Simulation summary

compound; symmetry; theory; result
YPt2Cu; I4/mmm; r²SCAN; conventional cell volume (Z = 2) 135.4 Å³
ordered InAs0.5P0.5; P3m1; r2SCAN+rVV10; "conventional cell volume 107.0 Å³; number of atoms in the cell 4; volume per atom 26.76 Å³"
CaPtSn; Pnma; r²SCAN; "conventional cell volume 268.6 Å³; number of formula units Z 4"
Pt2InSe3; P-3m1; r2SCAN+rVV10; "conventional cell volume 253.3 Å³; number of atoms in the cell 12"